DFT results

r2SCAN+U predicts that the P 2p3/2 XPS peak of Zn$_{2}$VO(PO$_{4}$)$_{2}$ (I4cm) has a VBM-referenced binding energy (BE) of 133.98 eV.
HSE predicts that the In 3d5/2 XPS peak of InS (Pnnm) has a VBM-referenced binding energy (BE) of 441.03 eV.
HSE predicts that the La 3d5/2 core level of La2SiO5 (C2/c) has a VBM-referenced binding energy (BE) of 827.04 eV.
HSE gives the Te 3d5/2 XPS peak of ordered ZnTe$_{0.125}$Se$_{0.875}$ (F$\bar{4}$3m) a VBM-referenced binding energy (BE) of 568.67 eV.
r²SCAN predicts that the As 3d core level of In4AsP3 (P-43m) (reference: arsenic, in space group 166) has a VBM-referenced binding energy (BE) of 40.01 eV, a core-level shift of -1.69 eV, a core-level shift excluding final-state screening of -1.93 eV and a core-level shift due to final-state effects of 0.25 eV.
r2SCAN+U predicts that the O 1s XPS peak of K$_{2}$BaMnV$_{2}$O$_{8}$ (P$\bar{3}$m1) has a VBM-referenced binding energy (BE) of 528.79 eV.
r²SCAN gives the Ba 3d XPS peak of sanbornite (BaSi$_{2}$O$_{5}$) (reference: barium, in space group 229) a VBM-referenced binding energy (BE) of 778.08 eV, a core-level shift of -2.42 eV, a core-level shift excluding final-state screening of -4.94 eV and a core-level shift due to final-state effects of 2.52 eV.
HSE predicts that the Te 3d5/2 XPS peak of ordered Mg$_{0.25}$Cd$_{0.75}$Te (P$\bar{4}$3m) has a VBM-referenced binding energy (BE) of 568.69 eV.